1. YCo₂P₂ (P-3m1, No. 164): r²SCAN unscreened plasma energy of free electrons 4.73 eV, least unscreened plasma energy over polarisations 3.97 eV, lowest plasmon 18.96 eV, plasmonic quality −ε1/ε2 at 633 nm 0.25, sunlight absorbed by an opaque piece 46 %, daylight through a 10 nm film 33 %